DFT results

r²SCAN run on V2MoPd in P4/mmm finished: net magnetic moment = 0.00 μB/formula unit
PBEsol+SOC run on Ta5Fe in P4/mmm finished: magnetic moment = 0.43 μB per formula unit
r²SCAN run on Sn7Pt2Bi2Lu10Ge3O42 in #164 finished: total magnetic moment per formula unit = 0.00 μB
r2SCAN+rVV10 run on Al2LiSbSe2 in #119 finished: total spin moment = 0.00 μB/formula unit
r²SCAN run on BiBaSbO6 in #149 finished: magnetic moment per formula unit = 0.00 μB
r²SCAN run on L12 Rh3Th finished: magnetic moment = 0.00 μB per formula unit
GGA-PBEsol run on CuPd2Fe in #139 finished: total spin moment = 3.79 μB/formula unit
r²SCAN run on LiMn2F5 in Cmcm finished: magnetic moment = 0.00 μB per formula unit
r²SCAN run on CrAgF6 in #2 finished: total magnetic moment = 1.00 μB/formula unit
r2SCAN+rVV10 run on Ir3Ni3Ti2 in #47 finished: net moment = 0.87 μB/formula unit
LAK run on FeAg2Br4 in #65 (remark: another spin order may be lower) finished: total magnetic moment = 4.00 μB/formula unit
r2SCAN+U run on Fe2BaO4 in #216 finished: magnetic moment per formula unit = 0.00 μB
HSE run on MnFeNb2 in #225 (remark: other calculations of this phase find no net moment) finished: magnetic moment = 2.77 μB per formula unit
HSE run on fresnoite (TiBa2Si2O8) finished: magnetic moment = 0.00 μB/formula unit
GGA-PBEsol run on TiCoO3 in #62 (remark: another spin order may be lower) finished: total magnetic moment = 3.0 μB/formula unit
GGA-PBEsol run on Ni2Pt2WMoMn2 in #69 (remark: doubtful; another spin order may be lower) finished: magnetic moment = 2.12 μB per formula unit
r²SCAN run on Ba3PtS2 in I4/mmm finished: total spin moment = 0.00 μB per formula unit
r²SCAN run on CaTaNbO4 in Pma2 finished: magnetic moment per formula unit = 0.00 μB
r²SCAN run on GaMn6Ge in #123 (remark: not the ground state; doubtful: it relaxed to a cell whose proportions differ from the given one's by over 8%) finished: net moment = 19.68 μB/formula unit
r²SCAN run on TiEuO3 in #74 finished: total spin moment per formula unit = 0.00 μB
r²SCAN run on PtNiY2Sr6 in #38 finished: magnetic moment = 0.00 μB per formula unit
r²SCAN run on Hg3Ag2S4 in #23 finished: magnetic moment per formula unit = 0.00 μB
r2SCAN+U run on MgFe3(P2O7)2 in P21/c finished: total magnetic moment = 4.00 μB per formula unit
r²SCAN run on Co2NiCu in P21/m (remark: another spin order may be lower) finished: magnetic moment = 4.34 μB/formula unit